According to PBEsol+DMFT, the (100) surface of Sc₃Pd₂ (space group P4/mbm, #127) (3.6-Å-thick slab) has an electronic specific heat coefficient of 14.895 mJ/(mol K²). According to PBEsol+DMFT, the (110) surface of RuIrO₄ (space group I4₁md, #109) (4.5-Å-thick slab) has an electronic specific heat coefficient of 12.888 mJ/(mol K²). According to PBEsol+DMFT, Mg2Co3Ga (space group R-3m) (-1% biaxial strain in the (0001) plane) has an electronic specific heat coefficient of 94.38 mJ/(mol K²). According to PBEsol+DMFT, SnTiGe₂Te₂ (space group P4mm, #99) (+1.2% [001] uniaxial strain) has an electronic specific heat coefficient of 5.514 mJ/(mol K²).